Computed values

formula	symmetry	theory	ρλ figure of merit along the worst transport axis [×10⁻¹⁶ Ω m²]	degree of spin polarization of the current [%]
VFe3Ni4	I4/mmm	r2SCAN	16.7	-7
Sc2VPt9	P4/mmm	r2SCAN	19.5	-2
La2MnRh3Sb4	#115	r2SCAN	63.6	20
Co3Pt3Ti2	#47	r2SCAN	42.6	-34